## Hf2ZrPd4Ge2Si2 (Immm)
BEEF-vdW results
unit cell volume (Z = 2): 368.3 Å³

## Cs3SO4Cl (P-43m)
HSE06 results
unit cell volume (Z = 1): 257.5 Å³

## Na2MnGeS4 (I-42m)
PBEsol results
unit cell volume: 315.4 Å³
number of formula units Z: 2

## Al8UW11O48 (P2)
r2SCAN results
unit cell volume (Z = 1): 1049 Å³

## GaOF (Pmmn)
r²SCAN+rVV10 results
unit cell volume (Z = 2): 63.66 Å³

## NiFeS (Cmcm)
r²SCAN+rVV10 results
unit cell volume: 180.1 Å³
number of atoms in the cell: 12

## Ta2TiPt2Se10 (Cm)
rVV10 results
unit cell volume: 681.4 Å³
number of formula units Z: 2

## ScZr2Ru4Al (R-3m)
r2SCAN results
unit cell volume (hexagonal axes): 384.5 Å³
number of formula units Z: 3
volume per atom: 16.02 Å³

## Y4AsSe3 (I4/mmm)
r2SCAN results
unit cell volume (16 atoms): 385.8 Å³
volume per atom: 24.11 Å³

## orthorhombic LaTaO4
LDA results
unit cell volume: 315.0 Å³
number of atoms in the cell: 24

## C6H14Cl4CoSb2 (P21/c)
r²SCAN+D3(BJ) results
unit cell volume: 1380 Å³
number of formula units Z: 4

## Ru7B3 (P63mc)
r2SCAN results
unit cell volume (Z = 2): 226.8 Å³

## MoGe (P-6m2)
r2SCAN results
unit cell volume (Z = 1): 31.64 Å³

## Ti2TaC3 (Immm)
PBEsol results
unit cell volume: 123.2 Å³
number of formula units Z: 2
volume per atom: 10.27 Å³

## MnZn3 (Pm-3m)
SevenNet-0 (machine-learned potential) results
remark: not the ground state
unit cell volume (4 atoms): 55.24 Å³

## FeCr2Te4 (Fd-3m)
r2SCAN results
unit cell volume (Z = 8): 1463 Å³
volume per atom: 26.12 Å³

## Hf2ZrCo9 (R-3m)
r2SCAN results
unit cell volume (hexagonal axes, 36 atoms): 474.5 Å³

## CsSi2O3N (Imma)
r²SCAN+rVV10 results
unit cell volume: 443.8 Å³
number of formula units Z: 4

## VMnNi2Sb2 (P-4m2)
r2SCAN results
unit cell volume (6 atoms): 101.7 Å³

## TiAl3N4 (P-43m)
PET-MAD-S 1.6 (machine-learned potential) results
unit cell volume (8 atoms): 87.15 Å³
volume per atom: 10.89 Å³

## Sr2Ni3 (P-3m1)
PET-OMat-S (machine-learned potential) results
unit cell volume: 123.1 Å³
number of atoms in the cell: 5

## RbKMg2Sb2 (P4mm)
r²SCAN+D3(BJ) results
unit cell volume (6 atoms): 193.5 Å³

## Cs2PdF6 (Fm-3m)
r2SCAN results
unit cell volume: 725.5 Å³
number of atoms in the cell: 36

## CoGa3 (P42/mnm)
PET-OMat-S (machine-learned potential) results
unit cell volume (16 atoms): 255.5 Å³

## ordered In0.5Ga0.5N (P3m1)
GFN1-xTB (tight binding) results
unit cell volume (4 atoms): 59.93 Å³

## Na2Tl3GaBr6 (C2/m)
r²SCAN+rVV10 results
unit cell volume (Z = 2): 750.0 Å³

## CuScTeSe (P21/m)
HSE06 results
unit cell volume (Z = 2): 198.6 Å³

## C7Si5 (P3m1)
PBEsol results
unit cell volume: 111.9 Å³
number of formula units Z: 1
volume per atom: 9.324 Å³

## In2Ga2As3Sb (P3m1)
PET-OMat-S (machine-learned potential) results
unit cell volume: 226.9 Å³
number of atoms in the cell: 8

## K4SBr2 (R-3m)
r²SCAN+rVV10 results
unit cell volume (hexagonal axes): 721.6 Å³
number of atoms in the cell: 21

## ZnTiH6 (Fm-3m)
PBEsol+U results
unit cell volume (Z = 4): 347.3 Å³

## Zn3Cd5SeTe7 (Pmm2)
r2SCAN results
unit cell volume: 508.6 Å³
number of formula units Z: 1